Calculated properties

| compound | symmetry | theory | result |
|---|---|---|---|
| CrCmPoO6 | P-31c, trigonal | r²SCAN | 6p orbital population per Po atom (occupied states) 1.4; DOS-weighted average of E − E_VBM over occupied Po 6p states -5.92 eV; 2p orbital population per O atom (occupied states) 4.9; DOS-weighted average of E − E_VBM over occupied O 2p states -3.47 eV |
| half-Heusler BiPdNd | - | r2SCAN+rVV10 | 5d orbital population per Nd atom (occupied states) 2.2; DOS-weighted average of E − E_VBM over occupied Nd 5d states -2.58 eV; 4d orbital population per Pd atom (occupied states) 9.3; DOS-weighted average of E − E_VBM over occupied Pd 4d states -3.48 eV; 6s orbital population per Bi atom (occupied states) 1.6; DOS-weighted average of E − E_VBM over occupied Bi 6s states -11.26 eV |
| Pd2CoS2 | Ibam, orthorhombic | r²SCAN | 3d orbital population per Co atom (occupied states) 7.8; centroid of the occupied Co 3d PDOS (E_F = 0) -2.42 eV; 4d orbital population per Pd atom (occupied states) 9.1; centroid of the occupied Pd 4d PDOS (E_F = 0) -3.14 eV; 3p orbital population per S atom (occupied states) 4.4; centroid of the occupied S 3p PDOS (E_F = 0) -5.55 eV |
| Cm5Tc2O12 | C2/m, monoclinic | r²SCAN | 2p orbital population per O atom (occupied states) 4.8; DOS-weighted average of E − E_VBM over occupied O 2p states -3.59 eV |
| SnGaCuNiLa | P4/nmm, tetragonal | r²SCAN | 5s orbital population per Sn atom (occupied states) 1.4; centroid of the occupied Sn 5s PDOS (E_F = 0) -7.83 eV; 5p orbital population per Sn atom (occupied states) 2.8; centroid of the occupied Sn 5p PDOS (E_F = 0) -3.32 eV |
| Ba2Pd3CuSb4 | P-4m2 | r²SCAN | 5s orbital population per Sb atom (occupied states) 1.7; centroid of the occupied Sb 5s PDOS (E_F = 0) -9.43 eV; 5p orbital population per Sb atom (occupied states) 3.8; centroid of the occupied Sb 5p PDOS (E_F = 0) -2.99 eV |
| La3Pd7Cu2 | R-3m | r²SCAN | 3d orbital population per Cu atom (occupied states) 9.7; centroid of the occupied Cu 3d PDOS (E_F = 0) -2.78 eV |
| Pd2AgLiF6 | R3, rhombohedral | r²SCAN | 4d orbital population per Ag atom (occupied states) 9.9; DOS-weighted average of E − E_VBM over occupied Ag 4d states -0.83 eV; 4d orbital population per Pd atom (occupied states) 8.3; DOS-weighted average of E − E_VBM over occupied Pd 4d states -1.69 eV; 2p orbital population per F atom (occupied states) 5.7; DOS-weighted average of E − E_VBM over occupied F 2p states -4.00 eV |
| C3H7NO | P-1 | r2SCAN+rVV10 | 2p orbital population per C atom (occupied states) 2.8; DOS-weighted average of E − E_VBM over occupied C 2p states -5.21 eV; 1s orbital population per H atom (occupied states) 0.7; DOS-weighted average of E − E_VBM over occupied H 1s states -5.16 eV; 2p orbital population per O atom (occupied states) 4.7; DOS-weighted average of E − E_VBM over occupied O 2p states -2.81 eV |
| Np3UK4S8 | R-3m, rhombohedral | r2SCAN+rVV10 | 5f orbital population per Np atom (occupied states) 4.2; centroid of the occupied Np 5f PDOS (E_F = 0) -1.18 eV; 3p orbital population per S atom (occupied states) 4.8; centroid of the occupied S 3p PDOS (E_F = 0) -3.83 eV |
| PdMgLa2O6 | P21/c, monoclinic | r²SCAN | 2p orbital population per O atom (occupied states) 4.9; DOS-weighted average of E − E_VBM over occupied O 2p states -2.27 eV |
| PdLa8Ge2 | C2/m, monoclinic | r²SCAN | 4s orbital population per Ge atom (occupied states) 1.4; centroid of the occupied Ge 4s PDOS (E_F = 0) -8.02 eV; 4p orbital population per Ge atom (occupied states) 2.9; centroid of the occupied Ge 4p PDOS (E_F = 0) -1.96 eV |
| C6H3KN8O9 | P-1, triclinic | r2SCAN+rVV10 | 3p orbital population per K atom (occupied states) 6.0; DOS-weighted average of E − E_VBM over occupied K 3p states -10.71 eV; 2p orbital population per C atom (occupied states) 2.4; DOS-weighted average of E − E_VBM over occupied C 2p states -5.20 eV; 2p orbital population per O atom (occupied states) 4.4; DOS-weighted average of E − E_VBM over occupied O 2p states -3.25 eV |
| Sn2Cd2AsP3 | C2, monoclinic | r2SCAN+rVV10 | 4d orbital population per Cd atom (occupied states) 10; DOS-weighted average of E − E_VBM over occupied Cd 4d states -8.42 eV; 5s orbital population per Sn atom (occupied states) 1.3; DOS-weighted average of E − E_VBM over occupied Sn 5s states -8.33 eV; 5p orbital population per Sn atom (occupied states) 2.2; 4s orbital population per As atom (occupied states) 1.7 |
| KZn2(BO3)Br2 | R32 | r²SCAN | 2p orbital population per O atom (occupied states) 5.2; DOS-weighted average of E − E_VBM over occupied O 2p states -3.04 eV; 4p orbital population per Br atom (occupied states) 5.7; DOS-weighted average of E − E_VBM over occupied Br 4p states -0.87 eV |
| In7Ni2Ca3 | Cmmm, orthorhombic | r²SCAN | 3d orbital population per Ni atom (occupied states) 8.9; centroid of the occupied Ni 3d PDOS (E_F = 0) -1.75 eV; 5s orbital population per In atom (occupied states) 1.3; centroid of the occupied In 5s PDOS (E_F = 0) -5.41 eV; 5p orbital population per In atom (occupied states) 2.4; centroid of the occupied In 5p PDOS (E_F = 0) -2.49 eV |
| BaPaNbO6 | P-31c | r²SCAN | 5p orbital population per Ba atom (occupied states) 5.9; DOS-weighted average of E − E_VBM over occupied Ba 5p states -10.23 eV; 6d orbital population per Pa atom (occupied states) 1.6; DOS-weighted average of E − E_VBM over occupied Pa 6d states -2.93 eV; 5f orbital population per Pa atom (occupied states) 1.5; DOS-weighted average of E − E_VBM over occupied Pa 5f states -1.44 eV |
| FeSbO4 | Cmmm | r2SCAN+U | 3d orbital population per Fe atom (occupied states) 5.6; DOS-weighted average of E − E_VBM over occupied Fe 3d states -5.63 eV; 5s orbital population per Sb atom (occupied states) 0.7; DOS-weighted average of E − E_VBM over occupied Sb 5s states -8.45 eV; 5p orbital population per Sb atom (occupied states) 1.0; DOS-weighted average of E − E_VBM over occupied Sb 5p states -4.95 eV |
| Hg3Te2Br2 | I213, cubic | r2SCAN+rVV10 | 5d orbital population per Hg atom (occupied states) 9.9; DOS-weighted average of E − E_VBM over occupied Hg 5d states -5.93 eV; 5s orbital population per Te atom (occupied states) 1.9; DOS-weighted average of E − E_VBM over occupied Te 5s states -10.60 eV; 5p orbital population per Te atom (occupied states) 4.5; DOS-weighted average of E − E_VBM over occupied Te 5p states -1.85 eV |
| Sr2La4Mg2RuO12 | P4/nmm | r²SCAN | 5d orbital population per La atom (occupied states) 1.2; centroid of the occupied La 5d PDOS (E_F = 0) -3.07 eV; 4f orbital population per La atom (occupied states) 0.2; centroid of the occupied La 4f PDOS (E_F = 0) -2.29 eV; 4d orbital population per Ru atom (occupied states) 5.9; centroid of the occupied Ru 4d PDOS (E_F = 0) -4.00 eV |
| Ti2GaN | P63/mmc | r²SCAN | 3d orbital population per Ti atom (occupied states) 2.7; centroid of the occupied Ti 3d PDOS (E_F = 0) -2.64 eV; 4s orbital population per Ga atom (occupied states) 1.2; centroid of the occupied Ga 4s PDOS (E_F = 0) -6.38 eV; 4p orbital population per Ga atom (occupied states) 2.3; centroid of the occupied Ga 4p PDOS (E_F = 0) -3.04 eV |
| InNaGeTe4 | I-4, tetragonal | r2SCAN+rVV10 | 5s orbital population per In atom (occupied states) 1.1; DOS-weighted average of E − E_VBM over occupied In 5s states -5.51 eV; 5p orbital population per In atom (occupied states) 1.8; 4s orbital population per Ge atom (occupied states) 1.4; DOS-weighted average of E − E_VBM over occupied Ge 4s states -8.92 eV; 4p orbital population per Ge atom (occupied states) 2.5 |
| KAcC2N4 | I422, tetragonal | r²SCAN | 2p orbital population per C atom (occupied states) 1.9; DOS-weighted average of E − E_VBM over occupied C 2p states -4.43 eV; 2p orbital population per N atom (occupied states) 3.9; DOS-weighted average of E − E_VBM over occupied N 2p states -2.64 eV |
| SOD-zinc oxide | - | r²SCAN | 3d orbital population per Zn atom (occupied states) 9.9; DOS-weighted average of E − E_VBM over occupied Zn 3d states -4.64 eV; 2p orbital population per O atom (occupied states) 5.4; DOS-weighted average of E − E_VBM over occupied O 2p states -3.01 eV |